## CoNi2ZnN (space group P4/mmm)
DFT-r2SCAN results
interband ε2 (0.5 eV): 30
interband ε2 (0.75 eV): 27
interband ε2 (1 eV): 27
interband ε2 (1.25 eV): 24
interband ε2 (1.5 eV): 20
interband ε2 (2 eV): 12

## Hf2Cl4IBr3 (space group P1)
r2SCAN+D3(BJ) results
remark: doubtful
hole mass (harmonic mean over directions): 2.438 m_e